DFT results

[PBEsol] MoRh5 (space group Cmmm): unit-cell volume = 164.9 Å³, number of atoms in the cell = 12
[r2SCAN+rVV10] NaRuIF5 (space group P-1): conventional cell volume (16 atoms) = 262.6 Å³
[HSE06] V8Pd (space group I4/mmm): unit cell volume (Z = 2) = 237.1 Å³
[r2SCAN0] cubic K2LiAlF6 (space group Fm-3m): unit cell volume = 469.2 Å³, number of formula units Z = 4
[optB88-vdW] Y3PtAl3Sn2 (space group P-62m): volume of the conventional unit cell (9 atoms) = 198.8 Å³
[r²SCAN] TaSbAs (space group C2/m): conventional cell volume = 243.2 Å³, number of formula units Z = 4
[PBEsol] TaWSi (space group P3m1): unit-cell volume (Z = 1) = 48.72 Å³, volume per atom = 16.24 Å³
[r2SCAN+rVV10] K2RuOsO6 (space group R3): cell volume (hexagonal axes) = 434.1 Å³, number of formula units Z = 3
[r2SCAN+rVV10] BaYCuS3 (space group Cmcm): volume of the conventional unit cell (24 atoms) = 546.5 Å³
[r²SCAN] LiIr4Pt2Cu (space group P3m1): volume of the unit cell = 111.7 Å³, number of formula units Z = 1
[r²SCAN] Pb3Zn4Te7 (space group Cm): cell volume V = 984.1 Å³, number of atoms in the cell = 28
[MACE-MPA-0 (machine-learned potential)] Cu3Mo13 (space group Amm2): cell volume V = 485.8 Å³, number of formula units Z = 2